DFT results

GePd2Tm [#62]; DFT (r2SCAN); energy above hull: 0.0 meV/atom; states at Fermi level: 0.29 per eV per atom; unenhanced Sommerfeld coefficient: 2.72 mJ/(mol K²); density: 10.65 g/cm³
CaO6SnW [#163]; DFT (r2SCAN); vibrational entropy (50 K): 15.3 J/(mol K); vibrational entropy (100 K): 48.6 J/(mol K); vibrational entropy (200 K): 118.8 J/(mol K); vibrational entropy (298 K): 179.1 J/(mol K); vibrational entropy (600 K): 312.3 J/(mol K); vibrational entropy (1000 K): 421.2 J/(mol K)
EuSb2Zn [#129]; r2SCAN+rVV10; energy above hull: 0.0 meV/atom; cohesive energy: 3.13 eV/atom; states at Fermi level: 0.34 per eV per atom; unenhanced Sommerfeld coefficient: 3.16 mJ/(mol K²); density: 7.47 g/cm³; formation energy with spin-orbit coupling: -0.715 eV/atom
glassy antimony-tellurium-selenium (36 at.% Sb, 34 at.% Te and 30 at.% Se); r2SCAN+rVV10 (remark: a learned potential made the glass); vibrational entropy at 300 K: 5.81 k_B per atom; zero-point energy: 18.8 meV/atom
Ge2MgNa4Se6 [#5]; DFT (r2SCAN); isochoric heat capacity (50 K): 121 J/(mol K); isochoric heat capacity (100 K): 226 J/(mol K); isochoric heat capacity (200 K): 291 J/(mol K); isochoric heat capacity (298 K): 308 J/(mol K); isochoric heat capacity (600 K): 320 J/(mol K); isochoric heat capacity (1000 K): 322 J/(mol K)
Mg2In7 [P-31m], temperature: 300; PET-MAD, anharmonic (SCPH), at 300 K, on a structure that the potential relaxed and DFT didn't; volume at 300 K by SCPH in a learned potential: 25.23 Å³ per atom; vibrational entropy at 300 K by SCPH in a learned potential: 450.0 J/(mol K)
AuLa2Mg4Ni [#38]; DFT (r2SCAN); energy above hull: 5 meV/atom; cohesive energy: 3.22 eV/atom; states at Fermi level: 0.49 per eV per atom; unenhanced Sommerfeld coefficient: 9.28 mJ/(mol K²); density: 5.54 g/cm³; formation energy with spin-orbit coupling: -0.384 eV/atom
CuAsS2 [Pnma]; r2SCAN+rVV10; isochoric heat capacity (50 K): 27.6 J/(mol K); isochoric heat capacity (100 K): 56.4 J/(mol K); isochoric heat capacity (200 K): 82.8 J/(mol K); isochoric heat capacity (298 K): 91.2 J/(mol K); isochoric heat capacity (600 K): 97.6 J/(mol K); isochoric heat capacity (1000 K): 98.8 J/(mol K)
NTi2Zr2 [#123]; PBEsol+DMFT; electronic heat capacity coefficient γ: 13.295 mJ/(mol K²)
Sc2Te3 [#70]; r2SCAN+rVV10; isochoric heat capacity (50 K): 50.5 J/(mol K); isochoric heat capacity (100 K): 91.0 J/(mol K); isochoric heat capacity (200 K): 114.0 J/(mol K); isochoric heat capacity (298 K): 119.5 J/(mol K); isochoric heat capacity (600 K): 123.5 J/(mol K); isochoric heat capacity (1000 K): 124.5 J/(mol K)
Hf2ZrIn [I4/mmm]; DFT (r2SCAN); energy above hull: 16 meV/atom; cohesive energy: 5.41 eV/atom; states at Fermi level: 0.87 per eV per atom; unenhanced Sommerfeld coefficient: 8.20 mJ/(mol K²); density: 10.6 g/cm³; formation energy with spin-orbit coupling: -0.208 eV/atom
Cl2CoH2O2Yb [#6]; r2SCAN+U+rVV10; energy above hull: 125 meV/atom; states at Fermi level: 0.85 per eV per atom; unenhanced Sommerfeld coefficient: 16.00 mJ/(mol K²); density: 4.84 g/cm³; formation energy with spin-orbit coupling: -1.694 eV/atom
B2CRh2Y [#139]; DFT (r2SCAN); energy above hull: 0.0 meV/atom; cohesive energy: 6.51 eV/atom; states at Fermi level: 0.34 per eV per atom; unenhanced Sommerfeld coefficient: 4.74 mJ/(mol K²); density: 7.42 g/cm³
Ga3LaPd2 [#191]; DFT (r2SCAN); energy above hull: 20 meV/atom; cohesive energy: 4.24 eV/atom; states at Fermi level: 0.38 per eV per atom; unenhanced Sommerfeld coefficient: 5.34 mJ/(mol K²); density: 8.46 g/cm³
STaTe [#11]; r2SCAN+rVV10; energy above hull: 59 meV/atom; cohesive energy: 5.43 eV/atom; states at Fermi level: 0.41 per eV per atom; unenhanced Sommerfeld coefficient: 2.91 mJ/(mol K²); density: 8.08 g/cm³; formation energy with spin-orbit coupling: -0.792 eV/atom
N2Sc7Sn3 [#139]; r2SCAN, harmonic, at constant volume; harmonic heat capacity at 298 K by r2SCAN: 266 J/(mol K)
Mo2NbTa [#123]; PET-OMAD-S (machine-learned potential); entropy at 298.15 K: 127.88 J/(mol K)
Ag6F12Ni [#148]; r2SCAN+U; energy above hull: 14 meV/atom; states at Fermi level: 0.36 per eV per atom; unenhanced Sommerfeld coefficient: 16.1 mJ/(mol K²); density: 5.78 g/cm³
SrRhO3 [Imma]; PBEsol+DMFT; electronic heat capacity coefficient γ: 22.855 mJ/(mol K²)
NbSi2 [Cmcm]; PBEsol+DMFT; electronic heat capacity coefficient γ: 3.192 mJ/(mol K²) [measured: NbSi2 (P6222): Sommerfeld coefficient = 3.45 mJ/(mol K²) (low-temperature specific heat)]
LuBiV2O8 [I-4m2]; DFT-PBEsol; mean electronic relative permittivity: 5.200; mean linear thermal expansion coefficient at 300 K: 4.578 10⁻⁶/K; mean Grüneisen parameter at 300 K: 0.764; heat capacity at constant pressure at 300 K: 229.3 J/(mol K); entropy at 298.15 K: 264.6 J/(mol K); long-wavelength refractive index (mean over directions): 2.280
glassy germanium-arsenic-selenium (38 at.% Ge, 31 at.% As and 31 at.% Se); r2SCAN+rVV10 (remark: a learned potential made the glass); vibrational entropy at 300 K: 4.58 k_B per atom; zero-point energy: 28.5 meV/atom
Al8Eu3Gd [#160]; DFT (r2SCAN); energy above hull: 6 meV/atom; cohesive energy: 3.74 eV/atom; states at Fermi level: 0.59 per eV per atom; unenhanced Sommerfeld coefficient: 16.7 mJ/(mol K²); density: 5.38 g/cm³
NbTaTi [#156]; DFT (r2SCAN); energy above hull: 35 meV/atom; cohesive energy: 6.33 eV/atom; states at Fermi level: 1.21 per eV per atom; unenhanced Sommerfeld coefficient: 8.58 mJ/(mol K²); density: 10.04 g/cm³; formation energy with spin-orbit coupling: 0.029 eV/atom